Computed values

Formula, Symmetry, Functional, Result
tetragonal LN, P4mm, r2SCAN meta-GGA, in-plane (ab) electron effective mass 0.37 m_e
orthorhombic FrHgSe3Tm, Cmcm, r2SCAN+rVV10, effective mass of electrons along the crystallographic c axis 0.21 m_e; m_e*[100] 0.24 m_e; electron effective mass along b 0.41 m_e
Sc2Se3, R-3c, r2SCAN meta-GGA, in-plane (ab) electron effective mass 1.3 m_e; effective mass of electrons along the crystallographic c axis 2.7 m_e
triclinic Cl3CrRb, P-1, r2SCAN+U+rVV10, m_e* at 18° from b 5.9 m_e; effective mass m_n* for electrons 24° away from [11−1] 10 m_e
trigonal Ba4O9Ta2, P-3c1, r2SCAN meta-GGA, in-plane (ab) electron effective mass 4.4 m_e; effective mass of electrons along the crystallographic c axis 0.59 m_e
triclinic AuBiBr6, P-1, r2SCAN+rVV10, effective mass m_n* for electrons 8° away from [1−10] 1.2 m_e; conduction-band effective mass 23° off the bc-plane normal 3.4 m_e
triclinic C16H18Cl2N2O10Pd, P-1, r2SCAN+rVV10, conduction-band effective mass at 3° from the a axis 2.0 m_e; effective mass m_n* for electrons 27° away from [111] 7.6 m_e; effective mass m_n* for electrons 7° away from [01−1] 24 m_e
trigonal As2KPb2Rb, P3m1, r2SCAN+rVV10, in-plane (ab) electron effective mass 0.22 m_e; effective mass of electrons along the crystallographic c axis 0.46 m_e
CsNaMg2Sb2, P4mm, r2SCAN+rVV10, in-plane (ab) electron effective mass 0.19 m_e; effective mass of electrons along the crystallographic c axis 0.27 m_e
rhombohedral Ni2O6SbSc, R3, r2SCAN+U, in-plane (ab) electron effective mass 0.48 m_e; effective mass of electrons along the crystallographic c axis 0.53 m_e
triclinic EuH4O8P2, P1, r2SCAN+rVV10, effective mass m_n* for electrons 16° away from [10−1] 0.49 m_e; effective mass m_n* for electrons 7° away from [1−11] 0.50 m_e; effective mass m_n* for electrons 19° away from [111] 0.53 m_e
hexagonal MoSeTe3W, P-6m2, r2SCAN+rVV10, in-plane (ab) electron effective mass 0.31 m_e
orthorhombic ordered Cd0.5Zn0.5O, Pna2_1, r2SCAN meta-GGA, electron effective mass along b 0.12 m_e; m_e*[100] 0.12 m_e; effective mass of electrons along the crystallographic c axis 0.14 m_e
monoclinic CsNaTe2Zn, C2/c, r2SCAN+rVV10, effective mass of electrons along the crystallographic c axis 0.32 m_e; m_e* (⊥ bc) 0.39 m_e; electron effective mass along b 0.55 m_e
monoclinic Cl2Mn5O12Te4, P2_1/c, r2SCAN+U+rVV10, electron effective mass along b 1.3 m_e; electron effective mass along a direction 2° from the reciprocal axis c* 2.0 m_e; conduction-band effective mass at 2° from the a axis 8.1 m_e
trigonal O2Sc2Se, P-3m1, r2SCAN meta-GGA, in-plane (ab) electron effective mass 0.70 m_e; effective mass of electrons along the crystallographic c axis 1.1 m_e
kesterite Ag2Se4SiZn, -, r2SCAN meta-GGA, in-plane (ab) electron effective mass 0.15 m_e; effective mass of electrons along the crystallographic c axis 0.15 m_e
Na2PdCr2O8, P-1, r2SCAN meta-GGA, conduction-band effective mass at 3° from the a axis 0.87 m_e; effective mass m_n* for electrons 18° away from [01−1] 3.5 m_e; effective mass m_n* for electrons 10° away from [011] 9.9 m_e
tetragonal Cl2EuF2Sr, P4mm, r2SCAN meta-GGA, in-plane (ab) electron effective mass 0.51 m_e; effective mass of electrons along the crystallographic c axis 1.0 m_e
RbZnIn2Br5, I4/mcm, r2SCAN+rVV10, in-plane (ab) electron effective mass 0.48 m_e; effective mass of electrons along the crystallographic c axis 1.8 m_e
monoclinic Er2Rb2S6Te, C2/m, r2SCAN+rVV10, electron effective mass along b 1.3 m_e; conduction-band effective mass at 7° from the a axis 3.6 m_e; electron effective mass along a direction 7° from the reciprocal axis c* 15 m_e
monoclinic As2O6Rb2Sr, C2/m, r2SCAN meta-GGA, effective mass m_n* for electrons 19° away from [101] 2.0 m_e; m_e* perpendicular to that axis 0.78 m_e
tetragonal GeS4Zn2, I-42m, r2SCAN meta-GGA, in-plane (ab) electron effective mass 0.39 m_e; effective mass of electrons along the crystallographic c axis 0.53 m_e
monoclinic F5LiTi, C2/c, r2SCAN meta-GGA, effective mass of electrons along the crystallographic c axis 2.1 m_e